Q: What does Boltzmann equation in the hybrid HSE06, with Li's mass set to 1 give for BaLi2MgO8P2 (P-3, No. 147) (temperature: 300, mass of: Li, mass: 1.0)?
A: The share of the lattice thermal conductivity that is tunnelling between modes at 300 K by the Boltzmann equation in HSE06, with one element's mass changed is 10.98 %, the share of the heat-carrying phonons' scattering that is by four-phonon collisions at 300 K by the Boltzmann equation in HSE06, with one element's mass changed is 9.7 %, the free path beyond which half of the heat is carried at 300 K by the Boltzmann equation in HSE06, with one element's mass changed is 22.0 nm, the lattice thermal conductivity along a at 300 K by the Boltzmann equation in HSE06, with one element's mass changed is 3.43 W/(m K), the lattice thermal conductivity along b at 300 K by the Boltzmann equation in HSE06, with one element's mass changed is 3.43 W/(m K) and the lattice thermal conductivity along c at 300 K by the Boltzmann equation in HSE06, with one element's mass changed is 2.39 W/(m K).

Q: What does Boltzmann equation in the hybrid HSE06, with Ba's mass set to 34.3 give for perovskite BaO3Sn (temperature: 300, mass of: Ba, mass: 34.3)?
A: The share of the lattice thermal conductivity that is tunnelling between modes at 300 K by the Boltzmann equation in HSE06, with one element's mass changed is 2.87 %, the share of the heat-carrying phonons' scattering that is by four-phonon collisions at 300 K by the Boltzmann equation in HSE06, with one element's mass changed is 14.1 %, the free path beyond which half of the heat is carried at 300 K by the Boltzmann equation in HSE06, with one element's mass changed is 20.8 nm, the lattice thermal conductivity along a at 300 K by the Boltzmann equation in HSE06, with one element's mass changed is 10.71 W/(m K), the lattice thermal conductivity along b at 300 K by the Boltzmann equation in HSE06, with one element's mass changed is 10.71 W/(m K) and the lattice thermal conductivity along c at 300 K by the Boltzmann equation in HSE06, with one element's mass changed is 10.71 W/(m K).